DFT results

r2SCAN+rVV10 run on CaLa3Bi2 in #115 finished: modulus of rigidity (G) = 27.7 GPa, tensile modulus = 69.7 GPa, Poisson's ratio (μ) = 0.26, density = 7.10 g/cm^3, B = 47.8 GPa, universal anisotropy factor A_U = 0.78
r2SCAN+U run on ZnCo(HPO3)2·5H2O in #2 finished: modulus of rigidity (G) = 11.1 GPa, tensile modulus = 29.4 GPa, Poisson's ratio (μ) = 0.32, density = 2.32 g/cm^3, B = 26.3 GPa, universal anisotropy factor A_U = 1.8